{"formula": "ZrHfSr₂O₆", "sg": "P4/mmm", "xc": "PBEsol", "volume of the unit cell [Å³]": 139.3, "number of formula units Z": 1, "volume per atom [Å³]": 13.93}
{"formula": "Sn2GeSi", "sg": "P-4m2", "xc": "PBEsol", "volume of the unit cell [Å³]": 110.9, "number of formula units Z": 1, "volume per atom [Å³]": 27.73}
{"formula": "InSb2O4Br", "sg": "P4/mmm", "xc": "HSE06", "volume of the unit cell [Å³]": 125.4, "number of formula units Z": 1}
{"formula": "rock-salt magnesium selenide", "sg": "Fm3̄m", "xc": "r²SCAN", "volume of the unit cell [Å³]": 163.9, "number of atoms in the cell": 8, "volume per atom [Å³]": 20.48}
{"formula": "Rh₂ScSi₂", "sg": "I4/mmm", "xc": "PBEsol", "volume of the unit cell [Å³]": 151.9, "number of atoms in the cell": 10, "volume per atom [Å³]": 15.19}
{"formula": "Cs4Na2Li2TeSe3", "sg": "Fmm2", "xc": "MS-PBEl", "volume of the unit cell (48 atoms) [Å³]": 1684, "volume per atom [Å³]": 35.09}
{"formula": "chalcopyrite magnesium germanium arsenide", "xc": "MACE-MPA-0 (machine-learned potential)", "volume of the unit cell (16 atoms) [Å³]": 410.2}
{"formula": "MnFeF6", "sg": "P21/c", "xc": "r2SCAN+U", "volume of the unit cell (16 atoms) [Å³]": 200.0}
{"formula": "Cu₂Nb₃", "sg": "I4/mmm", "xc": "r²SCAN", "volume of the unit cell (Z = 2) [Å³]": 156.5}
{"formula": "CsIO3", "sg": "R3m", "xc": "PBEsol", "volume of the unit cell (hexagonal axes, 15 atoms) [Å³]": 295.0, "volume per atom [Å³]": 19.66}
{"formula": "Bi₃Sn₂Sc", "sg": "Cm", "xc": "r2SCAN+rVV10", "volume of the unit cell (144 atoms) [Å³]": 4346}
{"formula": "GaInKNaF₆", "sg": "F4̄3m", "xc": "optB88-vdW", "volume of the unit cell [Å³]": 588.4, "number of formula units Z": 4}
{"formula": "strontium nitride hydride (Sr₂NH)", "sg": "Fd3̄m", "xc": "PBEsol", "volume of the unit cell [Å³]": 1220, "number of atoms in the cell": 64, "volume per atom [Å³]": 19.06}
{"formula": "CuCo₅", "sg": "P3̄m1", "xc": "MACE-MPA-0 (machine-learned potential)", "volume of the unit cell [Å³]": 66.41, "number of atoms in the cell": 6}
{"formula": "HfNbC2", "sg": "P-3m1", "xc": "PBEsol", "volume of the unit cell [Å³]": 48.95, "number of atoms in the cell": 4}
{"formula": "HfKO₃", "sg": "C2/m", "xc": "HSE06", "volume of the unit cell (20 atoms) [Å³]": 285.2}